{"formula": "Ag₇Cu", "sg": "#225", "xc": "GFN1-xTB (tight binding)", "cell volume (Z = 4) [Å³]": 587.7}
{"formula": "ordered Ga₀.₅Al₀.₅P₀.₂₅Sb₀.₇₅", "sg": "#25", "xc": "PET-MAD-S 1.6 (machine-learned potential)", "volume of the conventional unit cell [Å³]": 214.0, "number of atoms in the cell": 8}
{"formula": "AgI₂", "sg": "#2", "xc": "r²SCAN+rVV10", "cell volume [Å³]": 211.4, "number of formula units Z": 2}
{"formula": "C12H24N2Te2", "sg": "P-1", "xc": "r²SCAN+D3(BJ)", "conventional cell volume (40 atoms) [Å³]": 396.1, "volume per atom [Å³]": 9.903}
{"formula": "Cd₃HgSe₄", "sg": "#25", "xc": "mBEEF", "unit cell volume [Å³]": 235.1, "number of formula units Z": 1, "volume per atom [Å³]": 29.38}
{"formula": "Ru₆Rh₄CuNi", "sg": "#156", "xc": "DFT (PBEsol)", "unit cell volume [Å³]": 157.1, "number of atoms in the cell": 12}
{"formula": "InAlSn₃N₄", "sg": "#156", "xc": "r²SCAN+rVV10", "cell volume (72 atoms) [Å³]": 1438, "volume per atom [Å³]": 19.97}
{"formula": "DyNi9In2", "sg": "P4/mbm", "xc": "DFT (PBE)", "cell volume V (Z = 2) [Å³]": 326.2}
{"formula": "K₃MoSe₄", "sg": "#217", "xc": "r2SCAN meta-GGA", "cell volume (16 atoms) [Å³]": 508.0}
{"formula": "C₁₂H₃₀CdI₁₀N₆O₆", "sg": "#2", "xc": "r²SCAN+rVV10", "unit cell volume (65 atoms) [Å³]": 941.2}
{"formula": "MoWAl", "sg": "Fmm2", "xc": "MACE-MPA-0 (machine-learned potential)", "cell volume V (Z = 12) [Å³]": 554.5}
{"formula": "Ti2CrN3", "sg": "C2/m", "xc": "DFT (PBEsol)", "cell volume [Å³]": 214.7, "number of formula units Z": 4}
{"formula": "CaTiPt₆", "sg": "#123", "xc": "r2SCAN meta-GGA", "cell volume (8 atoms) [Å³]": 127.4}
{"formula": "LaYCu2O4", "sg": "P-3m1", "xc": "mBEEF", "unit-cell volume [Å³]": 134.8, "number of formula units Z": 1}
{"formula": "LaIn₃Te₆", "sg": "#130", "xc": "r²SCAN+rVV10", "unit cell volume (Z = 4) [Å³]": 1432}
{"formula": "Na3GaVO4", "sg": "P3m1", "xc": "r2SCAN meta-GGA", "conventional cell volume (9 atoms) [Å³]": 108.8, "volume per atom [Å³]": 12.09}
{"formula": "ScGaN₂", "sg": "#8", "xc": "CHGNet 0.3.0 (machine-learned potential)", "volume of the unit cell [Å³]": 203.0, "number of formula units Z": 4}
{"formula": "MgCu₂SiSe₄", "sg": "#121", "xc": "DFT (PBEsol)", "unit cell volume (Z = 2) [Å³]": 345.1}
{"formula": "VMoSiGe₃", "sg": "#8", "xc": "PET-OMat-S (machine-learned potential)", "volume of the conventional unit cell [Å³]": 175.7, "number of atoms in the cell": 12, "volume per atom [Å³]": 14.64}
{"formula": "YCo₄Ni", "sg": "#65", "xc": "MACE-MPA-0 (machine-learned potential)", "volume of the unit cell [Å³]": 166.3, "number of formula units Z": 2, "volume per atom [Å³]": 13.86}
{"formula": "Cs₃As", "sg": "#185", "xc": "vdW-DF2", "volume of the conventional unit cell (24 atoms) [Å³]": 1282, "volume per atom [Å³]": 53.43}
{"formula": "In2Ga2AlP5", "sg": "C222", "xc": "PET-OMat-S+D3(BJ) (machine-learned potential)", "unit cell volume [Å³]": 888.8, "number of formula units Z": 4}
{"formula": "Sr₈Sb₅Te", "sg": "#82", "xc": "r²SCAN+rVV10", "cell volume V (Z = 2) [Å³]": 983.1}
{"formula": "LiZnN", "sg": "P4/nmm", "xc": "rev-vdW-DF2", "unit-cell volume (6 atoms) [Å³]": 61.86}
{"formula": "FePb₂Sb", "sg": "#11", "xc": "r²SCAN+rVV10", "unit-cell volume (8 atoms) [Å³]": 210.6}
{"formula": "4H-SiC", "xc": "r2SCAN meta-GGA", "conventional cell volume [Å³]": 82.56, "number of atoms in the cell": 8}
{"formula": "rhombohedral perovskite KNbO₃", "xc": "DFT (PBE)", "unit cell volume (hexagonal axes) [Å³]": 201.1, "number of formula units Z": 3, "volume per atom [Å³]": 13.41}
{"formula": "BaMnSb", "sg": "#129", "xc": "SevenNet-0 (machine-learned potential)", "remark": "not the ground state", "unit cell volume (Z = 2) [Å³]": 183.3}
{"formula": "KNa2Sb", "sg": "Fm-3m", "xc": "r²SCAN+rVV10", "unit cell volume [Å³]": 451.0, "number of atoms in the cell": 16, "volume per atom [Å³]": 28.19}
{"formula": "CuAgTi₃TeP₆O₂₄", "sg": "#146", "xc": "r2SCAN meta-GGA", "volume of the unit cell (hexagonal axes) [Å³]": 1402, "number of formula units Z": 3, "volume per atom [Å³]": 12.98}
{"formula": "SrZr(BO₃)₂", "sg": "#148", "xc": "r²SCAN0", "cell volume (hexagonal axes) [Å³]": 363.0, "number of formula units Z": 3}
{"formula": "Al₃GaAs₄", "sg": "#221", "xc": "PET-MAD-S 1.6 (machine-learned potential)", "cell volume [Å³]": 147.6, "number of formula units Z": 1}